Within r2SCAN, BaNb$_4$O$_6$ (P4/mmm, No. 123) is found to have a thermal pressure coefficient along the a axis at 300 K of 4.0 MPa/K, a thermal pressure coefficient along the b axis at 300 K of 4.0 MPa/K and a temperature derivative of thermal pressure in the c direction at 300 K of 3.8 MPa/K.